First-principles data

According to DFT-r2SCAN, zirconium molybdenum phosphide (ZrMoP) (space group No. 189) has a magnetic moment of 0.00 μB per formula unit.
According to PBE+U, MnBSbO5 (space group P3121) (remark: another spin order may be lower) has a magnetic moment of 1.66 μB per formula unit.
At the DFT-r2SCAN level, the Li-Ni-Cu-Al compound LiNiCuAl (space group No. 216) shows a magnetic moment of 0.00 μB per formula unit.
At the r2SCAN+rVV10 level, P2Se2S (space group C2) shows a magnetic moment of 0.00 μB per formula unit.
According to DFT-r2SCAN, Pb$_3$V$_2$O$_8$ (lead orthovanadate) (space group No. 2) has a magnetic moment of 0.00 μB per formula unit.
At the DFT-r2SCAN level, A15 Cr$_3$Ir shows a magnetic moment of 0.00 μB per formula unit.
At the DFT-r2SCAN level, NaBrO4 (space group I41/a) shows a magnetic moment of 0.00 μB per formula unit.
According to r2SCAN+rVV10, perovskite sodium zinc fluoride has a magnetic moment of 0.00 μB per formula unit.
At the DFT-HSE06 level, Zn2MnTa2O8 (space group C2/c) shows a magnetic moment of 0.00 μB per formula unit.
According to DFT-HSE06, SrAg$_2$SiS$_4$ (space group No. 121) has a magnetic moment of 0.00 μB per formula unit.
According to DFT-r2SCAN, cobalt titanium nitride (CoTi$_6$N$_4$) (space group No. 63) has a magnetic moment of 0.53 μB per formula unit.
According to HSEsol, RbNa$_2$SbSe$_4$ (space group No. 121) has a magnetic moment of 0.00 μB per formula unit.
According to HSEsol, cesium sodium iodide (Cs$_2$NaI$_3$) (space group No. 62) has a magnetic moment of 0.00 μB per formula unit.
At the r2SCAN+U level, bismuth iron aluminum oxide (Bi$_4$FeAl$_3$O$_{12}$) (space group No. 161) (remark: the magnetic order is undecided) shows a magnetic moment of 5.0 μB per formula unit.
According to DFT-r2SCAN, AgNNi3 (space group Pm-3m) has a magnetic moment of 1.24 μB per formula unit.
According to r2SCAN+D4, tetragonal iron telluride (remark: in its own antiferromagnetic order) has a magnetic moment of 0.00 μB per formula unit.
According to PBE0-1/3, HfVSn3S10 (space group P3m1) (remark: another spin order may be lower) has a magnetic moment of 1.00 μB per formula unit.
At the r2SCAN+rVV10 level, Ba$_3$P$_2$ (barium phosphide) (space group No. 167) shows a magnetic moment of 0.00 μB per formula unit.
At the DFT-r2SCAN level, the La-Sc compound La$_{13}$Sc$_3$ (space group No. 38) shows a magnetic moment of 0.00 μB per formula unit.
According to DFT-r2SCAN, the V-Cr-Ru compound VCrRu (space group No. 156) has a magnetic moment of 1.00 μB per formula unit.
At the DFT-r2SCAN level, Al6B (space group R-3m) shows a magnetic moment of 0.00 μB per formula unit.
At the DFT-r2SCAN level, sodium terbium oxide (NaTbO$_2$) (space group No. 166) (remark: 4f moments left out) shows a magnetic moment of 0.00 μB per formula unit.
At the r2SCAN+U level, strontium silver plutonium oxide (Sr$_2$AgPuO$_6$) (space group No. 12) shows a magnetic moment of 0.00 μB per formula unit.
At the DFT-r2SCAN level, Be16BC7 (space group Fm-3m) shows a magnetic moment of 0.00 μB per formula unit.
According to DFT-r2SCAN, praseodymium cadmium oxide (PrCd$_3$O$_5$) (space group No. 166) (remark: 4f moments left out; the magnetic order is undecided) has a magnetic moment of 1.00 μB per formula unit.
At the r2SCAN+rVV10 level, Cs$_2$ZrO$_3$ (cesium zirconate) (space group No. 63) shows a magnetic moment of 0.00 μB per formula unit.
At the r2SCAN+rVV10 level, spinel CdV$_2$O$_4$ (remark: not the ground state) shows a magnetic moment of 4.00 μB per formula unit.
At the DFT-HSE06 level, Cs$_2$MnP$_2$O$_7$ (space group No. 8) shows a magnetic moment of 0.00 μB per formula unit.
According to DFT-r2SCAN, bismuth chromium oxide (Bi$_{14}$CrO$_{24}$) (space group No. 1) has a magnetic moment of 0.00 μB per formula unit.
At the r2SCAN+rVV10 level, yttrium scandium zirconium phosphide (Y$_2$Sc$_2$ZrP$_3$) (space group No. 20) shows a magnetic moment of 0.00 μB per formula unit.
At the DFT-r2SCAN level, Co(SCN)$_2$ (cobalt thiocyanate) (space group No. 12) shows a magnetic moment of 0.00 μB per formula unit.
At the r2SCAN+rVV10 level, Ga$_4$Se$_3$S (space group No. 186) shows a magnetic moment of 0.00 μB per formula unit.